DFT results

Ba2TiSnO6 [Pmm2] | BLYP | cell volume V (Z = 1): 146.3 Å³
Ta₄W₃Mo₄ [C2/m, no. 12] | r2SCAN | unit-cell volume: 361.6 Å³ | number of atoms in the cell: 22
TlBiSi2O6 [C2/c] | r2SCAN | cell volume V (40 atoms): 567.2 Å³
cubic strontium zirconium trioxide [Pm-3m, no. 221] | WC | volume of the conventional unit cell: 70.72 Å³ | number of atoms in the cell: 5
Al2SeS [R3m] | SevenNet-0+D3(BJ) (machine-learned potential) | cell volume V (hexagonal axes): 272.9 Å³ | number of formula units Z: 3 | volume per atom: 22.75 Å³
sodium azide (NaN₃) [R-3m, no. 166] | LDA | unit cell volume (hexagonal axes, 12 atoms): 159.5 Å³ | volume per atom: 13.29 Å³
Fe₅Zn [Cmmm, no. 65] | r2SCAN | conventional cell volume (Z = 2): 143.9 Å³
Ba₄Ga₃Si₅ [P3m1, no. 156] | r2SCAN | cell volume: 315.6 Å³ | number of formula units Z: 1 | volume per atom: 26.30 Å³